hybrid DFT (HSE06) predicts that a two-dimensional crystal of BiSbSTe2 has a calculated lowest direct bandgap of 1.549 eV.

r2SCAN+rVV10 predicts that Na3TaTe4 (P-43m) has a mass density of 3.03 g/cm^3, a formation energy with respect to competing phases of 120 meV per atom and an atomization energy per atom of 3.39 eV atom⁻¹.